First-principles data

r2SCAN meta-GGA gives MoSe2F (R-3m, no. 166) (remark: doubtful: the cell's symmetry or starting geometry may have kept it from a lower structure) a heat of formation of -0.57 eV atom⁻¹.

r2SCAN meta-GGA gives AuPd9Fe2 (P4/mmm, no. 123) a heat of formation of -0.14 eV atom⁻¹.

r²SCAN+rVV10 gives Rb3GePSe7 (P-1, no. 2) a heat of formation of -0.81 eV atom⁻¹.

PET-MAD-S 1.6 (machine-learned potential) predicts that InKF2Cl2 (P4/mmm, no. 123) has a heat of formation of -2.34 eV atom⁻¹.

HSE06 hybrid DFT predicts that Al5Ni4Ta (P4/mmm, no. 123) (remark: doubtful: it includes the strain energy of another functional's geometry) has a heat of formation of -0.65 eV atom⁻¹.

PET-OMat-S (machine-learned potential) predicts that AlSH (P1, no. 1) (remark: doubtful: it includes the strain energy of another functional's geometry) has a heat of formation of -0.60 eV atom⁻¹.

SevenNet-0 (machine-learned potential) gives NaHF2 (sodium bifluoride) (R-3m, no. 166) a heat of formation of -2.25 eV atom⁻¹. In experiments on it, the formation enthalpy is -216.6 kcal/mol (298 K).

r²SCAN+rVV10 predicts that Ag2PoSe3 (C2/c) has a heat of formation of -0.12 eV atom⁻¹.

MS2 gives fluorite CdF2 (Fm-3m) a heat of formation of -2.14 eV atom⁻¹. Experiment gives CdF2 (Fm-3m) a formation enthalpy of -700.4 kJ/mol, or -2.42 eV/atom (C1 (fluorite), 298.15 K).

PET-OMat-S (machine-learned potential) predicts that a sheet of PbI2 (P3m1) (1 layer) (remark: doubtful: it includes the strain energy of another functional's geometry) has a heat of formation of -0.80 eV atom⁻¹.

r²SCAN+U gives Na2UO5B (Cmcm, no. 63) a heat of formation of -2.85 eV atom⁻¹.

r²SCAN+rVV10 predicts that Li2RbSbS4 (I-42m, no. 121) has a heat of formation of -1.02 eV atom⁻¹.